Simulation summary

ordered BaAu2Si0.5Ge0.5S2Se2 [P2]; HSE06 hybrid DFT; alloy formation enthalpy from the P21212 parent compounds BaAu2GeS2Se2 and BaAu2SiS2Se2 0.371 meV per atom